First-principles data

At the MACE-MPA-0 (machine-learned potential) level, SnCSi2O8 (Pmmm) shows a conventional cell volume of 104.0 Å³ and a number of formula units Z of 1.